Simulation summary

Q: What does r²SCAN+rVV10 give for C7H5BrCl2O2 (No. 2)?
A: The mean Bader basin volume V_Bader of C is 9.1 Å3, the mean Bader basin volume V_Bader of H is 5.3 Å3, the mean Bader basin volume V_Bader of O is 14.6 Å3, the mean Bader basin volume V_Bader of Br is 33.2 Å3 and the mean Bader basin volume V_Bader of Cl is 28.7 Å3.